Calculated properties

monoclinic ZnTi(BO$_{3}$)$_{2}$ (space group P2$_{1}$/c, #14), Co substitutional on Zn; r²SCAN with HSE06 band edges (remark: further charges may be stable; Its formation energy is below zero at every Fermi level, so either the crystal takes up this defect in bulk, or a competing phase that would limit it isn't listed); unpaired-spin count for q = +2 1; unpaired-spin count for q = 0 3
monoclinic CuSi$_{2}$P$_{3}$ (space group Cc, #9), vanadium substitutional on Cu; r²SCAN with HSE06 band edges; unpaired-spin count for q = +2 2; unpaired-spin count for q = +1 3; unpaired-spin count for q = 0 4
monoclinic Ca$_{2}$BiF (calcium bismuth fluoride) (space group P2$_{1}$/c, #14), Bi self-interstitial; r²SCAN+rVV10 with HSE06 band edges; unpaired-spin count for q = +2 1; unpaired-spin count for q = +1 0.00; unpaired-spin count for q = 0 1; unpaired-spin count for q = -1 0.00
cubic lithium hexahydridoplatinate(IV) (space group Fm$\bar{3}$m, #225), Pt self-interstitial; r²SCAN with HSE06 band edges (remark: further charges may be stable); unpaired-spin count for q = +4 0.00; unpaired-spin count for q = +3 1; unpaired-spin count for q = +2 0.00; unpaired-spin count for q = +1 1; unpaired-spin count for q = 0 0.00; unpaired-spin count for q = -1 1
Cs5BiMo4O16 (space group C2/c), O vacancy, site 8f at 0.0 0.08 0.58; r²SCAN with HSE06 band edges (remark: further charges may be stable); unpaired-spin count for q = +2 0.00; unpaired-spin count for q = +1 1; unpaired-spin count for q = 0 0.00
Hf7ZrO16 (space group P-1), F on O's site, site 2i at 0.24 0.95 0.36; r²SCAN with HSE06 band edges (remark: further charges may be stable); unpaired-spin count for q = +1 0.00; unpaired-spin count for q = 0 1
TaOI2 (space group C2/m), Ta vacancy; r²SCAN+rVV10 with HSE06 band edges (remark: further charges may be stable); unpaired-spin count for q = -1 0.00; unpaired-spin count for q = -2 1; unpaired-spin count for q = -3 0.00
monoclinic Ca$_{3}$AlN$_{3}$ (calcium aluminum nitride) (space group P2$_{1}$/c, #14), vacant Al site; r²SCAN with HSE06 band edges (remark: further charges may be stable); unpaired-spin count for q = +3 0.00; unpaired-spin count for q = 0 1; unpaired-spin count for q = -3 0.00
monoclinic Dy$_{2}$OS$_{2}$ (space group P2$_{1}$/c, #14), vacant S site, 4e (0.42, 0.22, 0.47); r²SCAN with HSE06 band edges (remark: further charges may be stable); unpaired-spin count for q = +2 0.00; unpaired-spin count for q = +1 1; unpaired-spin count for q = 0 0.00
orthorhombic K$_{2}$LiAlP$_{2}$ (potassium lithium aluminum phosphide) (space group Ibam, #72), antisite Al on the Li sublattice; r²SCAN with HSE06 band edges; unpaired-spin count for q = +2 0.00; unpaired-spin count for q = +1 1
orthorhombic MgPd$_{2}$PtO$_{6}$ (magnesium palladium platinum oxide) (space group Cmmm, #65), F substitutional on O, 4j site at (0, 0.15, 0.5); r²SCAN with HSE06 band edges (remark: further charges may be stable); unpaired-spin count for q = +1 0.00; unpaired-spin count for q = 0 1
thortveitite-type indium disilicate, O self-interstitial; r²SCAN with HSE06 band edges; unpaired-spin count for q = +1 1; unpaired-spin count for q = 0 0.00; unpaired-spin count for q = -2 0.00